First-principles data

Formula & Symmetry & System & Theory & Remark & Result \\
\hline
CuMg$_{2}$GaSe$_{4}$ & I-42m & small electron polaron & DFT-r2SCAN & no self-trapped carrier was found & trapping energy 0.00 eV \\
PtSiSb & Pbca & small electron polaron & DFT-r2SCAN & no self-trapped carrier was found & trapping energy 0.00 eV \\
Ca$_{2}$Al$_{2}$Hf$_{2}$O$_{9}$ & Pbcn & small hole polaron & DFT-r2SCAN & - & trapping energy 0.85 eV; level above valence band 2.17 eV; distortion energy 1.32 eV; hopping barrier 0.42 eV \\
Rb$_{3}$Pr$_{3}$P$_{4}$S$_{16}$ & P-1 & small electron polaron & r2SCAN+rVV10 & - & trapping energy 0.25 eV; level below conduction band 1.19 eV; distortion energy 0.94 eV; hopping barrier 0.10 eV \\
K3Al2As3 & P21/m & self-trapped electron & r2SCAN+rVV10 & no self-trapped carrier was found & trapping energy 0.00 eV \\
ordered Mg$_{0.4}$Cd$_{0.6}$Se & I-4m2 & small electron polaron & r2SCAN+rVV10 & no self-trapped carrier was found & trapping energy 0.00 eV \\
Ba$_{2}$P$_{2}$Se$_{6}$ & P2$_{1}$/c & small electron polaron & r2SCAN+rVV10 & - & trapping energy 0.25 eV; level below conduction band 1.11 eV; distortion energy 0.86 eV \\
orthorhombic Y$_{2}$W$_{3}$O$_{12}$ & Pbcn & small hole polaron & DFT-r2SCAN & - & trapping energy 0.67 eV; level above valence band 1.63 eV; distortion energy 0.96 eV; hopping barrier 0.26 eV \\